NbCo5Ga4 in P4/mmm by r2SCAN => unit-cell volume 123.1 Å³, number of atoms in the cell 10
Cs₃NbSn₅ in Cmcm, orthorhombic by r2SCAN => volume of the unit cell 1492 Å³, number of atoms in the cell 36, volume per atom 41.45 Å³
YGa₂ in Fd3̄m, cubic by MS0 => unit cell volume 462.6 Å³, number of formula units Z 8
La₂YLuO₆ in P3m1, trigonal by PBE => conventional cell volume (10 atoms) 150.6 Å³, volume per atom 15.06 Å³
Ti2FeAl3 in P63/mmc by EAM (force field) (remark: doubtful: it relaxed to a cell whose proportions differ from the given one's by over 8%) => cell volume 191.1 Å³, number of formula units Z 2, volume per atom 15.92 Å³
FeWN₂ in P6₃/mmc, hexagonal by r2SCAN => unit cell volume (Z = 2) 78.56 Å³
Ge₂HfSiO₈ in Pmmm, orthorhombic by MACE-MPA-0+D3(BJ) (machine-learned potential) => unit cell volume 118.4 Å³, number of formula units Z 1, volume per atom 9.868 Å³
V₂RhCoGe₂ in Pmn2₁, orthorhombic by PBE => unit cell volume 165.9 Å³, number of atoms in the cell 12
Li₂Si₆O₁₃ in Aem2, orthorhombic by r²SCAN+rVV10 => volume of the conventional unit cell 1052 Å³, number of formula units Z 4, volume per atom 12.52 Å³
SrNi₄CuSi₃ in Cmcm, orthorhombic by r2SCAN => cell volume 513.0 Å³, number of formula units Z 4, volume per atom 14.25 Å³
Hg₃CdTe₄ in P4̄3m, cubic by HSEsol => volume of the unit cell (8 atoms) 271.8 Å³
Mo₃Ag in P2/m, monoclinic by r2SCAN => unit cell volume 63.98 Å³, number of formula units Z 1, volume per atom 16.00 Å³
cubic CaTiO₃ in Pm3̄m, cubic by PBEsol => cell volume 56.65 Å³, number of formula units Z 1
Ni3PtPd8Tl4 in I4/mmm by SOGGA => cell volume (Z = 2) 489.3 Å³
Li2MgCl4 in I-4 by PBE => volume of the unit cell 349.4 Å³, number of atoms in the cell 14, volume per atom 24.96 Å³
LaRuSn in P4/nmm, tetragonal by PBEsol => volume of the unit cell 146.2 Å³, number of formula units Z 2, volume per atom 24.36 Å³